When orthorhombic Mn$_{2}$Co$_{3}$PtNi$_{2}$ in #25 is calculated with r²SCAN+rVV10, the cell volume (Z = 1) is 96.04 Å³.
We ran SevenNet-0 (machine-learned potential) on trigonal VCo$_{2}$NiSi$_{5}$ in #156 and found that its cell volume (Z = 1) is 118.0 Å³.
When tetragonal NaSbTe$_{2}$ in #99 is calculated with DFT-HSE06, the cell volume is 128.6 Å³ and the number of formula units Z is 1.
We ran DFT-HSE06 on Mg4SnGeO8 in Cm and found that its cell volume is 280.4 Å³, its number of formula units Z is 2 and its volume per atom is 10.01 Å³.
When hexagonal Sr$_{3}$AlN$_{3}$ in #176 is calculated with DFT-PBEsol, the cell volume is 263.4 Å³ and the number of atoms in the cell is 14.
When BaSrTi2O6 in Pmm2 is calculated with DFT-PBE, the cell volume is 128.6 Å³ and the number of atoms in the cell is 10.
When tetragonal MgHgSn$_{2}$P$_{4}$ in #82 is calculated with HSEsol, the cell volume is 392.3 Å³ and the number of formula units Z is 2.
When orthorhombic ScFeGe in #62 is calculated with DFT-r2SCAN, the cell volume (12 atoms) is 195.6 Å³.
When tetragonal GeHgSTe in #123 is calculated with MACE-MPA-0 (machine-learned potential), the cell volume is 100.9 Å³ and the number of atoms in the cell is 4.
We ran DFT-r2SCAN on orthorhombic Cu(AsF$_{6}$)F in #74 and found that its cell volume (Z = 4) is 503.6 Å³ and its volume per atom is 13.99 Å³.
We ran PET-OMat-S (machine-learned potential) on rhombohedral Sr$_{3}$CuAg$_{2}$As$_{3}$ in #155 and found that its cell volume (hexagonal axes, 27 atoms) is 673.5 Å³.
We ran AM05 on V4CN in P-3m1 and found that its cell volume (Z = 1) is 62.43 Å³.
We ran DFT-r2SCAN on marcasite-type RhN$_{2}$ and found that its cell volume (Z = 2) is 55.26 Å³.
When trigonal Ge$_{3}$Si in #156 is calculated with PET-MAD-S 1.6 (machine-learned potential), the cell volume is 88.53 Å³, the number of formula units Z is 1 and the volume per atom is 22.13 Å³.
We ran DFT-PBEsol on trigonal CdHg$_{2}$ZnS$_{4}$ in #156 and found that its cell volume is 188.8 Å³ and its number of formula units Z is 1.
When monoclinic CdHg$_{5}$Se$_{2}$Te$_{4}$ in #8 is calculated with Stillinger-Weber (force field), the cell volume is 761.7 Å³ and the number of atoms in the cell is 24.